Calculated properties

According to r²SCAN, HoYCu₂O₄ (P3̄m1) has a density of states effective mass for electrons of 1.9 m_e, a Nc at room temperature of 6.6e+19 cm⁻³, an energy distance from the lowest conduction band to the next of 0.48 eV, a hole effective mass of 3.5 m_e, a hole DOS mass mdh of 13 m_e and an effective density of states for holes at room temperature of 1.2e+21 cm⁻³. At the r²SCAN level, LaAgW₂O₈ (C2/m) (remark: has imaginary modes) shows a min. phonon freq. (imag. as negative) of -13 1/cm, a highest lattice vibrational frequency of 962 1/cm and a highest long-wavelength LO phonon frequency ωLO of 957 1/cm. At the r²SCAN level, Y2In (P63/mmc) shows a R(450 nm) of 42 %, a R(550 nm) of 44 %, a R(633 nm) of 48 % and a R(650 nm) of 49 %. According to PET-OMat-S (machine-learned potential), In₂CoNiSb₂ (R3m) has a wavenumber of the lowest-lying optical phonon at the Brillouin zone centre (negative if imaginary) of 75.41 1/cm. According to r2SCAN+U, 1:2 ordered perovskite Ba₃NiNb₂O₉ has a vibrational free energy at 50 K of 57 meV per atom, a vibrational free energy at 100 K of 55 meV per atom, a vibrational free energy at 200 K of 43 meV per atom, a vibrational free energy at 298 K of 24 meV per atom, a vibrational free energy at 600 K of -75 meV per atom and a vibrational free energy at 1000 K of -261 meV per atom. At the r2SCAN+U+rVV10 level, MnP₅O₁₅ (P2₁/m) shows a hull distance of 107 meV per atom and a theoretical density of 2.67 g/cm^3. At the HSE06 level, SrGe2Br6 (P21/c) shows a theoretical Eg (direct) of 3.79 eV and a theoretical Eg (with SOC) of 3.60 eV. According to HSE06, the (101̄1) surface of BaSr₂V₂O₈ (R3̄m) (top layer half a plane of Ba, then Sr, from the bulk band edges) has a surface ionization energy of 5.68 eV. At the r2SCAN + SOC level, Cs₃MnH₆ (Fm3̄m) shows an orbital magnetic moment of manganese with spins along the a axis of -0.005 μ_B. At the AMSET without the carriers' screening of phonons (r2SCAN's bands fitted to HSE06's, with spin-orbit coupling) level, Ag₂GeS₃ (Cmc2₁) shows an n-type carrier mobility at 600 K computed with AMSET of 81 cm2/V·s, an AMSET power factor at 600 K and optimal electron doping of 4.2 μW/(cm K²), a Seebeck coefficient calculated with AMSET at 600 K and an electron concentration of 10¹⁹ cm⁻³ of -198 μV K⁻¹, a peak dimensionless figure of merit for electron carriers at 600 K with an assumed phonon thermal conductivity κph of 0.21, an AMSET electron mobility along the second-best axis at 600 K of 75 cm2/V·s and a Fröhlich scattering rate for electrons in the pristine material at 600 K of 83.5 per ps. According to r2SCAN+rVV10, C₉H₁₁N₃O₃S₂ (P1̄) has a me* of 4.80 m_e. According to r²SCAN, Sc₂TiN₃ (I4/mmm) has a spectral width of the transparent region above the lowest plasmon frequency of 0.00 eV, a spectral bandwidth of optical hyperbolicity of 0.00 eV, a chroma of 13, a L* value of 52, an a* of -8 and a color coordinate b* of -9. At the r2SCAN+rVV10 level, CsAgBe₂Cl₆ (C2/c) shows a mean Cs Bader volume of 39.3 Å³, a mean Ag Bader volume of 20.3 Å³, a mean Be Bader volume of 2.0 Å³ and a mean Cl Bader volume of 33.6 Å³. According to r²SCAN, Zr₂AuIn (Pmmm) has a Zr 4d partial density of states at the Fermi level per eV per Zr atom of 0.79, an Au 5d partial density of states at the Fermi level per eV per Au atom of 0.12, an In 5s partial density of states at the Fermi level per eV per In atom of 0.020 and an In 5p partial density of states at the Fermi level per eV per In atom of 0.22. According to r²SCAN, Co2Pd6Cu (P-6m2) has a size of the Cu NMR quadrupolar coupling CQ of 8.29 MHz and a position of the highest-frequency peak in the copper NQR spectrum of 4.14 MHz. According to r²SCAN, ZrRu₂IrB (P4/mmm) has a L* value of 74, a colour parameter a* of 2, a color parameter b* of -8 and a C* (CIELAB color) of 8. According to HSE06, Fe₃Ag₃O₄ (R3̄m) (on the lattice of Ag3Au3O4) has a magnetic moment per atom of 1.10 Bohr magnetons per atom. According to r²SCAN, Sr₂Pt₃InSn₄ (P4̄m2) has a L* value of 78, a colour parameter a* of -5, a color parameter b* of 9 and a C* (CIELAB color) of 10. According to r2SCAN+U shifted to the HSE06 gap, Sr3CoInO6 (R-3c) has an energy at which direct absorption first reaches 1 per micrometre of 4.62 eV, a theoretical blueshift of the absorption onset from the bandgap of 0.27 eV, an energy at which direct absorption first reaches 10 per micrometre of 4.90 eV, a direct contribution to the absorption coefficient at 589 nm of 0.00 per μm and an ideal solar cell efficiency η (thickness L = 0.5 μm, direct absorption) of 0.0 %. At the r2SCAN+U shifted to the HSE06 gap level, double perovskite Mn₂FeReO₆ shows a theoretical blueshift of the absorption onset from the bandgap of 0.05 eV, an energy at which direct absorption first reaches 10 per micrometre of 1.09 eV, a direct contribution to the absorption coefficient at 589 nm of 10 per μm and an ideal solar cell efficiency η (thickness L = 0.5 μm, direct absorption) of 28.8 %. At the r²SCAN level, Ti₅VIr₆ (Immm) shows a volume of 14.7 Å3/atom. According to r2SCAN+rVV10, amorphous Sb27As22Sn15Te36 (remark: a learned potential made the glass; this method failed its lab check; its conductivities tend to be low) has an Allen–Feldman κ at 100 K of 0.157 W/m-K, an Allen–Feldman κ at 150 K of 0.163 W/m-K, an Allen–Feldman κ at 200 K of 0.165 W/m-K, an Allen–Feldman κ at 250 K of 0.167 W/m-K, an Allen–Feldman κ at 400 K of 0.168 W/m-K and an Allen–Feldman κ at 500 K of 0.168 W/m-K. At the r²SCAN level, FeCo5 (P4/mmm) shows a magnetic moment per atom of 1.98 Bohr magnetons per atom. At the r2SCAN with HSE06 band edges level, a substitutional Al impurity at the Zn site in Zn₃Mo₂O₉ (P2₁/m) (site 2a at 0 0 0) (remark: further charges may be stable) shows a (+/0) level relative to the valence band maximum of 3.15 eV and a (+/0) level's depth below the conduction band minimum of 1.34 eV. At the HSE06 + SOC level, ordered AlSb₀.₁₂₅As₀.₈₇₅ (F4̄3m) shows a Seebeck coefficient at zero doping and T = 900 K of -234 μV K⁻¹. According to r²SCAN, MnIrPtGa (I-4m2) has a theoretical Eg (with SOC) of 0.00 eV. At the r2SCAN+rVV10 level, K₃AgAu₂Cl₉ (P3̄m1) shows a L* value of 56, a colour parameter a* of 24, a color parameter b* of 63 and a C* (CIELAB color) of 67. At the r²SCAN level, SrP2Se6 (P21) shows a magnetic moment per atom of 0.00 Bohr magnetons per atom. At the rev-vdW-DF2 level, Hf3SSe2Te3 (P3m1) shows a theoretical VBM–CBM gap of 0.00 eV. At the revPBE+D3 level, triclinic TlSbS₂ (remark: D3 may have made this false; of the electrons alone, at long wavelengths) shows a refractive index of 3.06 and a birefringence of 0.598. At the r²SCAN level, PdCu₄Sb (F4̄3m) (at 4 GPa) (remark: without LO-TO splitting) shows a top zone-centre optical mode of 345 1/cm. At the r²SCAN level, Au₆ZnGa₂ (C2/m) shows a real part of the relative permittivity at 633 nm of -23 and an Im(ε) at 633 nm of 16.